Simulation summary

In experiments on PdS2 (orthorhombic, Pbca), the density is 4.71 g/cm³. r2SCAN meta-GGA gives PdS2 [No. 15] a crystal density of 5.13 g/cc, a ΔE vs. competing phases of 38 meV per atom and a cohesive energy E_c of 3.64 eV per atom. r2SCAN+rVV10 predicts that CaC18 [P-62m] has a crystal density of 2.41 g/cc. r2SCAN meta-GGA gives CeZnTl [P63/mmc] a crystal density of 9.02 g/cc. r2SCAN meta-GGA gives MgCuZn3O5 [No. 44] a crystal density of 5.162 g/cc, an average nearest-neighbour interatomic distance of 1.963 angstrom, a lattice constant a of 3.199 angstrom, a b-axis lattice constant of 3.202 angstrom, a lattice parameter c of 22.86 angstrom and a ⟨d_NN⟩ (Cu site, 4-fold coordination) of 1.969 angstrom. r2SCAN+rVV10 predicts that La4Cu3Bi8 [No. 115] has a crystal density of 9.61 g/cc. r2SCAN meta-GGA gives Ti3WN6 [No. 146] a crystal density of 6.42 g/cc and a cohesive energy E_c of 6.25 eV per atom. r2SCAN+rVV10 gives V2Mo2O11 [Imm2] a crystal density of 4.24 g/cc, a ΔE vs. competing phases of 37 meV per atom and a cohesive energy E_c of 5.80 eV per atom. r2SCAN meta-GGA gives CoTi2WN5 [No. 6] (NM calculation) a crystal density of 7.50 g/cc, a cohesive energy E_c of 6.02 eV per atom and a DOS at the Fermi level of 0.158 per eV per atom. r2SCAN meta-GGA gives Ta9Ir8AuGa2Si7 [No. 119] a crystal density of 12.99 g/cc, a ΔE vs. competing phases of 50 meV per atom and a cohesive energy E_c of 7.04 eV per atom. r2SCAN meta-GGA predicts that Ni3PtAu4 [R-3m] has a crystal density of 16.09 g/cc, an average nearest-neighbour interatomic distance of 2.737 angstrom, a lattice constant a of 5.589 angstrom, a lattice parameter c of 13.27 angstrom, a mean bond length at the Pt site for 12-fold coordination of 2.766 angstrom and a mean bond length at the Ni site for 12-fold coordination of 2.766 angstrom. r2SCAN meta-GGA predicts that Nd4Zr3TiO14 [R-3m] has a crystal density of 6.23 g/cc and a ΔE vs. competing phases of 14 meV per atom. r2SCAN+rVV10 predicts that LiTi5O4 [No. 194] has a crystal density of 4.78 g/cc, a ΔE vs. competing phases of 35 meV per atom, a cohesive energy E_c of 6.11 eV per atom and a DOS at the Fermi level of 0.18 per eV per atom.